PBEsol run on Nb2HfC3 (P-3m1, no. 164) finished: density of states N(E) averaged over approximately EF ± 0.4 eV = 0.279 states/eV per atom